Calculated properties

## Au4SrSi [Cmcm, No. 63]
DFT (r2SCAN) results
closest Au–Si contact distance: 2.46 Å
closest Sr–Au contact distance: 3.14 Å

## CuLiCO3 [P21/c, No. 14], H at an interstitial site
DD-RSH-CAM results
ε(+/0) − E_v: 0.51 eV
E_c − ε(+/0): 5.02 eV
ε(0/-) − E_v: 3.20 eV
E_c − ε(0/-): 2.33 eV